{"compound": "FeAl2Se3S", "space_group": "No. 1", "method": "DFT (r2SCAN)", "atomic volume [Å3/atom]": 23.6}
{"compound": "PtSnSe", "space_group": "Pca21", "system": "Cl on Se's site, in the growth that favours it most", "method": "r2SCAN with HSE06 band edges", "remark": "further charges may be stable", "formation energy (charge +1, Fermi level at VBM) [eV]": 0.16, "formation energy (charge 0, Fermi level at VBM) [eV]": 0.80}
{"compound": "CoSn(BO3)2", "space_group": "R-3", "system": "(01-12) surface, ending in half a plane of O over half a plane of B2O2, half a plane of O and CoSn", "method": "r2SCAN+U", "specific surface energy [J m⁻²]": 1.04}
{"compound": "geikielite (MgTiO3)", "space_group": "R-3", "method": "DFT (r2SCAN)", "formation energy from the elements [eV atom⁻¹]": -3.24, "expt.": "formation enthalpy = -1572.8 kJ/mol (geikelite, 298.15 K)"}
{"compound": "CeCuNTe", "space_group": "No. 129", "method": "DFT (r2SCAN)", "energy above the convex hull [meV per atom]": 2, "cohesive energy [eV atom⁻¹]": 4.88, "volumetric mass density [g/cm³]": 7.41, "formation energy with SOC [eV atom⁻¹]": -1.147}
{"compound": "BiCm3O3", "space_group": "C2/m", "method": "r2SCAN shifted to the HSE06 gap", "n(0)": 3.43, "electronic part of the relative permittivity (εel)": 11.8, "n(589 nm)": 3.68, "double refraction at long wavelengths": 1.029, "Δn at 589 nm": 0.962}
{"compound": "tetragonal Ti3Ge(110)/monoclinic Lu2WO6(101)", "method": "r2SCAN+rVV10 with HSE06 band edges", "remark": "this method failed a lab check: a barrier's change between two metals on one substrate", "Schottky barrier height for electrons [eV]": 0.60, "Schottky barrier height for holes [eV]": 4.15}
{"compound": "MoSn4C5", "space_group": "No. 156", "method": "DFT-LDA", "remark": "doubtful: it includes the strain energy of another functional's geometry", "formation energy from the elements [eV atom⁻¹]": 0.85}
{"compound": "HfZrO4", "space_group": "Pc", "system": "Ta on Hf's site next to interstitial H, an ordered alloy", "method": "hybrid DFT (HSE06)", "binding energy Eb for Fermi level at the host's own trapped hole's level (positive = bound) [eV]": -0.12, "binding energy Eb for EF = Ev + Eg/2 (positive = bound) [eV]": -0.12, "binding energy Eb for neutral defects (positive = bound) [eV]": 2.24}
{"compound": "CdHgZn3S5", "space_group": "No. 44", "method": "DFT (PBEsol)", "lowest zone-center optical phonon frequency (negative if imaginary) [cm-1]": 30.49}
{"compound": "LaRhGe2", "space_group": "No. 63", "method": "DFT (r2SCAN)", "largest phonon frequency in the Brillouin zone [cm-1]": 253, "DOS-weighted average phonon frequency ωav [cm-1]": 140, "Debye temperature from the first moment of the phonon density of states [K]": 268, "widest gap in the phonon density of states [cm-1]": 0, "E_ZPE [meV per atom]": 26.0, "gravimetric heat capacity at constant volume (298 K) [kJ/(kg K)]": 0.247}
{"compound": "Hf5In2C3", "space_group": "No. 166", "method": "DFT (r2SCAN)", "DOS at the Fermi level [per eV per atom]": 0.21}